PBEsol run on CrNi₆As in P4/mmm (remark: another spin order may be lower) finished: total magnetic moment = 2.39 μB per formula unit
TM run on PtMn in P4/mmm finished: total magnetic moment = 0.00 μB per formula unit